DFT results

Calculations on Ca5Ga2Al in I4/mcm, no. 140 with DFT (r2SCAN) yield a total magnetic moment per atom of 0.01 μB per atom.